According to DFT (r2SCAN), TiTa5Re10N24 [P-1] has a volume of the unit cell of 879.2 Å³, a number of formula units Z of 2 and a volume per atom of 10.99 Å³.